Calculated properties

(0 0 1) Y2Zr2N3 surface (space group C2/m), 5.5 Å thin film; GGA-PBEsol; surface energy γ: 1.91 J m-2
HfPtAl (space group P-62m); r²SCAN; elastic modulus c11: 237 GPa; elastic modulus c12: 112 GPa; elastic modulus c13: 171 GPa; elastic modulus c33: 193 GPa; elastic modulus c44: 93.6 GPa